{"compound": "ordered CoSn0.5Ge0.5", "space_group": "P2_1/c", "method": "r2SCAN meta-GGA", "orbital-resolved DOS at E_F for Co 3d (eV⁻¹ per Co atom)": 0.94, "orbital-resolved DOS at E_F for Sn 5s (eV⁻¹ per Sn atom)": 0.037, "orbital-resolved DOS at E_F for Sn 5p (eV⁻¹ per Sn atom)": 0.24, "orbital-resolved DOS at E_F for Ge 4s (eV⁻¹ per Ge atom)": 0.039, "orbital-resolved DOS at E_F for Ge 4p (eV⁻¹ per Ge atom)": 0.20}
{"compound": "BaCaZnIn", "space_group": "F-43m", "method": "r2SCAN meta-GGA", "orbital-resolved DOS at E_F for Ba 5d (eV⁻¹ per Ba atom)": 0.69, "orbital-resolved DOS at E_F for Ca 3d (eV⁻¹ per Ca atom)": 0.48, "orbital-resolved DOS at E_F for Zn 3d (eV⁻¹ per Zn atom)": 0.007, "orbital-resolved DOS at E_F for In 5s (eV⁻¹ per In atom)": 0.030, "orbital-resolved DOS at E_F for In 5p (eV⁻¹ per In atom)": 1.39}
{"compound": "Ba3RhAu", "space_group": "P2_1/m", "method": "r2SCAN meta-GGA", "orbital-resolved DOS at E_F for Ba 5d (eV⁻¹ per Ba atom)": 0.81, "orbital-resolved DOS at E_F for Rh 4d (eV⁻¹ per Rh atom)": 0.80, "orbital-resolved DOS at E_F for Au 5d (eV⁻¹ per Au atom)": 0.041}
{"compound": "Sc2Co5InSi2", "space_group": "P4/mbm", "method": "r2SCAN meta-GGA", "orbital-resolved DOS at E_F for Sc 3d (eV⁻¹ per Sc atom)": 0.40, "orbital-resolved DOS at E_F for Co 3d (eV⁻¹ per Co atom)": 0.34, "orbital-resolved DOS at E_F for In 5s (eV⁻¹ per In atom)": 0.026, "orbital-resolved DOS at E_F for In 5p (eV⁻¹ per In atom)": 0.095, "orbital-resolved DOS at E_F for Si 3p (eV⁻¹ per Si atom)": 0.13}
{"compound": "La2Ni4Sn3Ge", "space_group": "P-4m2", "method": "r2SCAN meta-GGA", "orbital-resolved DOS at E_F for Ge 4p (eV⁻¹ per Ge atom)": 0.27}
{"compound": "W3Mo5", "space_group": "Cmmm", "method": "r2SCAN meta-GGA", "orbital-resolved DOS at E_F for W 5d (eV⁻¹ per W atom)": 0.31, "orbital-resolved DOS at E_F for Mo 4d (eV⁻¹ per Mo atom)": 0.46}
{"compound": "Pd4Zn2GaSn", "space_group": "P4/mmm", "method": "r2SCAN meta-GGA", "orbital-resolved DOS at E_F for Pd 4d (eV⁻¹ per Pd atom)": 0.26, "orbital-resolved DOS at E_F for Zn 3d (eV⁻¹ per Zn atom)": 0.009, "orbital-resolved DOS at E_F for Ga 4s (eV⁻¹ per Ga atom)": 0.070, "orbital-resolved DOS at E_F for Ga 4p (eV⁻¹ per Ga atom)": 0.53, "orbital-resolved DOS at E_F for Sn 5s (eV⁻¹ per Sn atom)": 0.097, "orbital-resolved DOS at E_F for Sn 5p (eV⁻¹ per Sn atom)": 0.52}
{"compound": "Sc3Ti4", "space_group": "P6_3/m", "method": "r2SCAN meta-GGA", "orbital-resolved DOS at E_F for Sc 3d (eV⁻¹ per Sc atom)": 0.88, "orbital-resolved DOS at E_F for Ti 3d (eV⁻¹ per Ti atom)": 0.78}